First-principles data

compound	symmetry	method	sliding energy barrier [meV/Å^2]	sliding energy barrier (higher value if there are two interlayer gaps) [meV/Å^2]
2H-vanadium diselenide	P6_3/mmc, #194	r²SCAN+D4	1.28	1.28
hexagonal molybdenum ditelluride (MoTe2)	P-62c, #190	vdW-DF-cx	0.53	0.53